First-principles data

| Compound | Space group | System | experimental value | Theory | Remark | Result |
|---|---|---|---|---|---|---|
| FeCr$_4$ | C2/m | - | - | PBEsol+DMFT | - | γ 33.300 mJ/(mol K²) |
| Sc$_4$YSb$_5$ | Immm | - | - | r²SCAN+rVV10 | - | energy above the hull (EAH) 14 meV per atom; atomisation energy per atom 4.69 eV atom⁻¹; DOS at E$_F$ 0.14 per eV per atom; band value of the electronic specific heat coefficient 3.2 mJ/(mol K²); ρ$_{calc}$ 5.59 g/cm^3; ΔE$_f$ with SOC -1.173 eV atom⁻¹ |
| amorphous As$_{14}$Ge$_{11}$Se$_{48}$Te$_{27}$ | - | - | - | r²SCAN+rVV10 | a learned potential made the glass | vibrational entropy at room temperature 5.35 k_B per atom; zero-point energy (ZPE) 24.0 meV per atom |
| Nb$_5$N$_4$ | I4/m | temperature: 300 | - | self-consistent phonons (a learned potential corrected by r²SCAN, on DFT's structure as the potential relaxed it when warm) | - | vibrational entropy at 300 K by SCPH in a potential corrected to r2SCAN 194.4 J/(mol K); minimum T with no imaginary phonon modes (SCPH + r²SCAN-corrected MLIP) 0.0 K; σ^A (300 K, SCPH, r2SCAN-corrected MLIP, no zero-point motion) 0.19 |
| Y2PtIn8 | P4/mmm | - | - | r2SCAN meta-GGA | - | energy above the hull (EAH) 11 meV per atom; atomisation energy per atom 3.55 eV atom⁻¹; DOS at E$_F$ 0.37 per eV per atom; band value of the electronic specific heat coefficient 9.5 mJ/(mol K²); ρ$_{calc}$ 8.19 g/cm^3; ΔE$_f$ with SOC -0.543 eV atom⁻¹ |
| Ga$_5$CuCo$_4$ | P4/mmm | - | - | r2SCAN meta-GGA | - | energy above the hull (EAH) 35 meV per atom; atomisation energy per atom 3.85 eV atom⁻¹; DOS at E$_F$ 0.31 per eV per atom; band value of the electronic specific heat coefficient 7.3 mJ/(mol K²); ρ$_{calc}$ 9.00 g/cm^3 |
| LiB$_2$C$_5$N | Pnma | - | - | r²SCAN+rVV10, harmonic, at constant volume | - | r2SCAN harmonic phonon heat capacity at 298 K 93.6 J/(mol K) |
| AlTi$_2$HfC$_4$ | Pmmm | - | - | PBEsol+DMFT | - | γ 6.696 mJ/(mol K²) |
| RuMnV$_2$ | Fm$\bar{3}$m | - | - | r2SCAN meta-GGA | - | energy above the hull (EAH) 48 meV per atom; atomisation energy per atom 4.97 eV atom⁻¹; DOS at E$_F$ 0.76 per eV per atom; band value of the electronic specific heat coefficient 7.16 mJ/(mol K²); ρ$_{calc}$ 7.97 g/cm^3 |
| MgB | R-3m | - | - | r²SCAN+rVV10 | - | heat capacity at 50 K and constant volume 2.0 J/(mol K); heat capacity at 100 K and constant volume 11.2 J/(mol K); heat capacity at 200 K and constant volume 26.4 J/(mol K); heat capacity at 298 K and constant volume 35.2 J/(mol K); heat capacity at 600 K and constant volume 45.2 J/(mol K); heat capacity at 1000 K and constant volume 48.0 J/(mol K) |
| AgRuP | P4/nmm | - | - | r2SCAN meta-GGA | - | energy above the hull (EAH) 64 meV per atom; atomisation energy per atom 4.54 eV atom⁻¹; DOS at E$_F$ 0.17 per eV per atom; band value of the electronic specific heat coefficient 1.20 mJ/(mol K²); ρ$_{calc}$ 8.48 g/cm^3 |
| Cr$_{21}$Mo$_2$C$_6$ | Fm$\bar{3}$m | - | - | r2SCAN meta-GGA | - | energy above the hull (EAH) 111 meV per atom; atomisation energy per atom 4.40 eV atom⁻¹; DOS at E$_F$ 0.65 per eV per atom; band value of the electronic specific heat coefficient 44.7 mJ/(mol K²); ρ$_{calc}$ 7.33 g/cm^3 |
| Sc12NbC7 | R-3 | - | - | r2SCAN meta-GGA | - | energy above the hull (EAH) 29 meV per atom; atomisation energy per atom 5.99 eV atom⁻¹; DOS at E$_F$ 0.52 per eV per atom; band value of the electronic specific heat coefficient 24.4 mJ/(mol K²); ρ$_{calc}$ 3.60 g/cm^3 |
| Nb5Te2 | I4/mmm | -2% biaxial strain in the (001) plane | - | PBEsol+DMFT | - | γ 16.128 mJ/(mol K²) |
| ordered Hf$_{0.75}$Ti$_{0.25}$In | Pmna | - | - | r2SCAN meta-GGA | - | energy above the hull (EAH) 83 meV per atom; atomisation energy per atom 4.35 eV atom⁻¹; DOS at E$_F$ 0.70 per eV per atom; band value of the electronic specific heat coefficient 3.28 mJ/(mol K²); ρ$_{calc}$ 10.17 g/cm^3; ΔE$_f$ with SOC -0.179 eV atom⁻¹ |
| Zn$_7$Pt$_3$Pd | Cmcm | - | - | r2SCAN meta-GGA | - | energy above the hull (EAH) 46 meV per atom; atomisation energy per atom 3.34 eV atom⁻¹; DOS at E$_F$ 0.26 per eV per atom; band value of the electronic specific heat coefficient 6.8 mJ/(mol K²); ρ$_{calc}$ 11.7 g/cm^3; ΔE$_f$ with SOC -0.464 eV atom⁻¹ |
| Nb4C2PS | P-6m2 | - | - | r2SCAN meta-GGA | - | energy above the hull (EAH) 30 meV per atom; atomisation energy per atom 6.82 eV atom⁻¹; DOS at E$_F$ 0.37 per eV per atom; band value of the electronic specific heat coefficient 6.96 mJ/(mol K²); ρ$_{calc}$ 6.93 g/cm^3 |
| Cr$_2$Ce$_5$S$_{12}$ | C2/m | - | - | r2SCAN meta-GGA | - | energy above the hull (EAH) 27 meV per atom; atomisation energy per atom 5.15 eV atom⁻¹; DOS at E$_F$ 1.04 per eV per atom; band value of the electronic specific heat coefficient 46.6 mJ/(mol K²); ρ$_{calc}$ 4.45 g/cm^3 |
| W$_4$TaTi | Cmmm | - | - | PBEsol+DMFT | - | γ 9.546 mJ/(mol K²) |
| lanthanum strontium aluminate (SrLaAlO4) | I4mm | - | - | r2SCAN meta-GGA | - | heat capacity at 50 K and constant volume 18.9 J/(mol K); heat capacity at 100 K and constant volume 57.4 J/(mol K); heat capacity at 200 K and constant volume 111.3 J/(mol K); heat capacity at 298 K and constant volume 137.9 J/(mol K); heat capacity at 600 K and constant volume 163.8 J/(mol K); heat capacity at 1000 K and constant volume 170.8 J/(mol K) |
| Nb$_3$In$_2$S$_6$ | R32 | - | - | r²SCAN+rVV10 | - | energy above the hull (EAH) 18 meV per atom; atomisation energy per atom 5.12 eV atom⁻¹; DOS at E$_F$ 0.27 per eV per atom; band value of the electronic specific heat coefficient 6.9 mJ/(mol K²); ρ$_{calc}$ 4.92 g/cm^3 |
| AlFeY$_2$O$_6$ | P2$_1$/c | - | - | r²SCAN+U | - | heat capacity at 50 K and constant volume 18 J/(mol K); heat capacity at 100 K and constant volume 64 J/(mol K); heat capacity at 200 K and constant volume 145 J/(mol K); heat capacity at 298 K and constant volume 189 J/(mol K); heat capacity at 600 K and constant volume 231 J/(mol K); heat capacity at 1000 K and constant volume 243 J/(mol K) |
| VZn$_2$O$_4$ | Imma | - | - | r²SCAN+U | - | S$_{vib}$ at 50 K 7.7 J/(mol K); S$_{vib}$ at 100 K 31.5 J/(mol K); S$_{vib}$ at 200 K 87.5 J/(mol K); S$_{vib}$ at 298 K 136.5 J/(mol K); S$_{vib}$ at 600 K 242.2 J/(mol K); S$_{vib}$ at 1000 K 327.6 J/(mol K) |
| PdFeBaP$_2$ | F222 | - | - | PBEsol+DMFT | - | γ 34.790 mJ/(mol K²) |
| GaFe$_8$Ta$_3$ | P3m1 | - | - | r2SCAN meta-GGA | - | energy above the hull (EAH) 60 meV per atom; atomisation energy per atom 5.40 eV atom⁻¹; DOS at E$_F$ 0.56 per eV per atom; band value of the electronic specific heat coefficient 15.8 mJ/(mol K²); ρ$_{calc}$ 11.11 g/cm^3; ΔE$_f$ with SOC -0.070 eV atom⁻¹ |
| AlPt$_5$Nb | P4/mmm | - | - | r2SCAN meta-GGA | - | energy above the hull (EAH) 12 meV per atom; atomisation energy per atom 6.28 eV atom⁻¹; DOS at E$_F$ 0.22 per eV per atom; band value of the electronic specific heat coefficient 3.64 mJ/(mol K²); ρ$_{calc}$ 16.4 g/cm^3; ΔE$_f$ with SOC -0.756 eV atom⁻¹ |
| vanadium aluminium carbide MAX phase (V2AlC) | P6$_3$/mmc | -0.8% biaxial strain in the (11-20) plane | unstrained V2AlC (MAX phase, P63/mmc): Sommerfeld coefficient 9.08 mJ/(mol K²) (low-temperature heat capacity) | PBEsol+DMFT | - | γ 7.108 mJ/(mol K²) |
| NaCr2Se4 | P2/m | - | - | r2SCAN meta-GGA | - | energy above the hull (EAH) 16 meV per atom; atomisation energy per atom 3.51 eV atom⁻¹; DOS at E$_F$ 0.34 per eV per atom; band value of the electronic specific heat coefficient 5.67 mJ/(mol K²); ρ$_{calc}$ 4.60 g/cm^3 |
| Tc$_3$Ta$_2$Zr | P4/mmm | - | - | r2SCAN meta-GGA | - | energy above the hull (EAH) 0.0 meV per atom; atomisation energy per atom 7.26 eV atom⁻¹; DOS at E$_F$ 0.46 per eV per atom; band value of the electronic specific heat coefficient 6.54 mJ/(mol K²); ρ$_{calc}$ 12.56 g/cm^3; ΔE$_f$ with SOC -0.536 eV atom⁻¹ |
| CaAu4ZnGa2 | R-3m | - | - | r2SCAN meta-GGA | - | energy above the hull (EAH) 74 meV per atom; atomisation energy per atom 3.26 eV atom⁻¹; DOS at E$_F$ 0.29 per eV per atom; band value of the electronic specific heat coefficient 5.44 mJ/(mol K²); ρ$_{calc}$ 11.31 g/cm^3; ΔE$_f$ with SOC -0.402 eV atom⁻¹ |
| ZnCo$_7$ | Fm$\bar{3}$m | - | - | r2SCAN meta-GGA | - | energy above the hull (EAH) 69 meV per atom; atomisation energy per atom 4.27 eV atom⁻¹; DOS at E$_F$ 0.90 per eV per atom; band value of the electronic specific heat coefficient 16.88 mJ/(mol K²); ρ$_{calc}$ 8.90 g/cm^3 |
| HfGeF$_8$ | Cccm | - | - | PET-MAD, harmonic, at constant volume, on a structure that the potential relaxed and DFT didn't | - | lattice specific heat C$_v$ at 298 K (harmonic phonons, ML potential) 199 J/(mol K) |